Q: What does r2SCAN give for hexagonal Ta4NiS8 in P6_3/mmc, #194?
A: The nearest neighbours (Ni–S) is 2.42 Å and the nearest neighbours (Ta–S) is 2.44 Å.

Task: estimate the r2SCAN shifted to the HSE06 gap result for rhombohedral Mo2PbTl2O8 in R-3m, #166.
Answer: refractive index at long wavelengths 2.15, electronic permittivity 4.63, refractive index at 589 nm 2.22, birefringence at long wavelengths 0.014, birefringence at 589 nm 0.029 and Abbe number 22

Q: What does HISS give for tetragonal AgCuTi4 in P4/mmm, #123 (in the unit cell of Ti4AuAg)?
A: The density of states within about 0.2 eV of the Fermi level is 0.354 states/eV per atom.

Task: estimate the AMSET without the carriers' screening of phonons (r2SCAN's bands fitted to HSE06's, with spin-orbit coupling) result for stannite InZn2CuSe4.
Answer: share of polar phonons in the pure crystal's scattering of electrons at 600 K 96 %, ratio of the best axis's peak power factor with electrons at 600 K by AMSET to the worst axis's at that doping 1.1, peak power factor with electrons at 600 K by AMSET along the best axis 5.9 μW/(cm K²), conductivity with 10¹⁹ electrons per cm³ at 600 K by AMSET 271 S/cm and mobility with 10¹⁹ electrons per cm³ at 600 K by AMSET 169 cm²/(V s)

Q: What does HSE06 give for monoclinic PaCoPbO5 in C2/c, #15?
A: The calculated band gap is 2.75 eV.

Q: What does PBEsol give for cubic NbGaBa2O6 in Fm-3m, #225 (biaxial ε_∥ = -1.5%, (111) plane)?
A: The lowest optical phonon at the zone centre (negative if imaginary) is 123.8 cm⁻¹, the mean electronic relative permittivity is 5.131, the long-wavelength refractive index (mean over directions) is 2.265 and the birefringence (extraordinary less ordinary index) is 0.012.

Task: estimate the OFR2 result for As substituting for N (next to 1 Ta and 5 Zr) in Zr5TaN6 in Pm (1 in 12) (remark: doubtful: it includes the strain energy of another functional's geometry).
Answer: substitution energy 4.98 eV

Task: estimate the DD-RSH-CAM result for W on Ta's site in LaTa3O9 in C2/m (site 4i at 0.25 0 0.73) (remark: further charges may be stable).
Answer: transition level above valence band (+1/0) 3.80 eV, transition level below conduction band (+1/0) 1.13 eV and transition level above valence band (0/-1) 4.85 eV

Task: estimate the r2SCAN result for cubic Zn4P6N12S in I-43m, #217 (remark: signs depend on the cell's orientation).
Answer: second-harmonic coefficient (d14) 3.02 pm/V

Q: What does r2SCAN+rVV10 give for monoclinic Ag2P2O5F2 in C2/c, #15?
A: The volume is 13.1 Å³/atom.

Task: estimate the HSE06 result for TaSbO5 in P-1 (temperature: 300).
Answer: lattice thermal conductivity along c at 300 K by the Boltzmann equation in HSE06 19.48 W/(m K)

Task: estimate the r2SCAN result for monoclinic GaIn15Pb8O40 in Cm, #8.
Answer: density 7.16 g/cm³, energy above competing phases 50 meV/atom and cohesive energy 4.18 eV/atom